According to r²SCAN, NaCaBe2(BO3)2F [Cc, No. 9] has a nearest neighbours (B–O) of 1.37 Å, a nearest neighbours (Be–O) of 1.59 Å, a nearest neighbours (Be–F) of 1.65 Å, a nearest neighbours (Ca–O) of 2.35 Å and a nearest neighbours (Na–F) of 2.40 Å. According to r²SCAN, SrCa2CdF8 [Pmmm, No. 47] has a nearest neighbours (Cd–F) of 2.33 Å, a nearest neighbours (Ca–F) of 2.35 Å and a nearest neighbours (Sr–F) of 2.44 Å. At the r²SCAN level, Sc3HfNi2 [Pmc21, No. 26] shows a nearest neighbours (Hf–Ni) of 2.49 Å and a nearest neighbours (Sc–Ni) of 2.52 Å. At the r²SCAN level, FeCo5Ga6 [Immm, No. 71] shows a nearest neighbours (Co–Ga) of 2.46 Å and a nearest neighbours (Fe–Ga) of 2.48 Å. According to r2SCAN+rVV10, CaSnS3 [P21/c] has a nearest neighbours (Sn–S) of 2.35 Å and a nearest neighbours (Ca–S) of 2.78 Å. At the r2SCAN+rVV10 level, Li3IBr2 [Imm2, No. 44] shows a nearest neighbours (Li–Br) of 2.52 Å and a nearest neighbours (Li–I) of 2.72 Å. According to r²SCAN, TlLu(SeO4)2 [P-3m1, No. 164] has a nearest neighbours (Se–O) of 1.61 Å, a nearest neighbours (Lu–O) of 2.18 Å and a nearest neighbours (Tl–O) of 3.11 Å. According to r²SCAN, SrMgSF2 [P4mm] has a nearest neighbours (Mg–F) of 2.04 Å, a nearest neighbours (Mg–S) of 2.41 Å and a nearest neighbours (Sr–F) of 2.63 Å.